First-principles data

Within r2SCAN+rVV10, the rubidium thulium sulfide RbTmS2 (R-3m, No. 166) (300 K) is found to have a lattice thermal conductivity along the a axis of 5.9 W/m-K, a phonon thermal conductivity along b of 5.9 W/m-K and a κ_lat (c axis) of 3.2 W/m-K. Mn3Nb6O11 (P-3m1) (at 300 K) was studied in r2SCAN+U, where its lattice heat conductivity equals 12 W/m-K, its isotopically pure lattice thermal conductivity equals 12 W/m-K, its lattice contribution to the thermal conductivity with 100 nm grains equals 6.2 W/m-K, its phonon thermal diffusivity Dph equals 4.6 mm²/s, its CV equals 2.68 MJ/(m³ K) and its heat-capacity-weighted mean anharmonic linewidth relative to frequency (%) equals 1.1. the rubidium gadolinium sulfide RbGdS2 (R-3m, No. 166) (600 K) was studied in r2SCAN+rVV10, where its lattice thermal conductivity along the a axis equals 2.3 W/m-K, its phonon thermal conductivity along b equals 2.3 W/m-K and its κ_lat (c axis) equals 1.4 W/m-K. the zinc iridium tantalum oxide ZnIrTaO6 (P4_2nm, No. 102) (600 K) was studied in r²SCAN, where its lattice thermal conductivity along the a axis equals 2.9 W/m-K, its phonon thermal conductivity along b equals 2.9 W/m-K and its κ_lat (c axis) equals 2.8 W/m-K. La3CuSiSe7 (P6_3, No. 173) (300 K) was studied in r2SCAN+rVV10, where its lattice heat conductivity equals 1.9 W/m-K, its isotopically pure lattice thermal conductivity equals 1.9 W/m-K, its lattice contribution to the thermal conductivity with 100 nm grains equals 1.3 W/m-K, its phonon thermal diffusivity Dph equals 1.2 mm²/s, its CV equals 1.55 MJ/(m³ K) and its heat-capacity-weighted mean anharmonic linewidth relative to frequency (%) equals 1.4. Within r2SCAN+rVV10, the hafnium sulfide HfS3 (P2_1/m, No. 11) (300 K) is found to have a lattice thermal conductivity along the a axis of 11 W/m-K, a phonon thermal conductivity along b of 24 W/m-K and a κ_lat (c axis) of 1.8 W/m-K. MgZnSi2As4 (I-4) (at 600 K) was studied in r²SCAN, where its lattice heat conductivity equals 7.3 W/m-K, its isotopically pure lattice thermal conductivity equals 7.4 W/m-K, its lattice contribution to the thermal conductivity with 100 nm grains equals 3.8 W/m-K, its phonon thermal diffusivity Dph equals 4.1 mm²/s, its CV equals 1.79 MJ/(m³ K) and its heat-capacity-weighted mean anharmonic linewidth relative to frequency (%) equals 1.6. Within r2SCAN+U, Mn2Si(P2O7)2 (C2/c, No. 15) (600 K) is found to have a lattice heat conductivity of 1.6 W/m-K, an isotopically pure lattice thermal conductivity of 1.6 W/m-K, a lattice contribution to the thermal conductivity with 100 nm grains of 1.5 W/m-K, a phonon thermal diffusivity Dph of 0.56 mm²/s, a CV of 2.81 MJ/(m³ K) and a heat-capacity-weighted mean anharmonic linewidth relative to frequency (%) of 5.8. the potassium palladium oxide KPd2O3 (R-3m, No. 166) (600 K) was studied in r²SCAN, where its lattice thermal conductivity along the a axis equals 5.4 W/m-K, its phonon thermal conductivity along b equals 5.4 W/m-K and its κ_lat (c axis) equals 1.4 W/m-K. Ba4BiAsO (I4mm, No. 107) (300 K) was studied in r2SCAN+rVV10, where its lattice thermal conductivity along the a axis equals 0.89 W/m-K, its phonon thermal conductivity along b equals 0.89 W/m-K and its κ_lat (c axis) equals 0.63 W/m-K. Within r2SCAN+rVV10, the cesium barium uranium sulfide Cs2Ba2US6 (C2/m, No. 12) (300 K) is found to have a lattice heat conductivity of 1.2 W/m-K, an isotopically pure lattice thermal conductivity of 1.2 W/m-K, a lattice contribution to the thermal conductivity with 100 nm grains of 0.96 W/m-K, a phonon thermal diffusivity Dph of 1.1 mm²/s, a CV of 1.09 MJ/(m³ K) and a heat-capacity-weighted mean anharmonic linewidth relative to frequency (%) of 2.6. Within r²SCAN, SiP2O7 (P2_1/c, No. 14) (300 K) is found to have a lattice heat conductivity of 22 W/m-K, an isotopically pure lattice thermal conductivity of 22 W/m-K, a lattice contribution to the thermal conductivity with 100 nm grains of 12 W/m-K, a phonon thermal diffusivity Dph of 8.7 mm²/s, a CV of 2.53 MJ/(m³ K) and a heat-capacity-weighted mean anharmonic linewidth relative to frequency (%) of 0.68.